[HSE06+D3] tetragonal Cu2BeGeTe4 in I-42m, tetragonal: magnetic moment per formula unit = 0.00 μB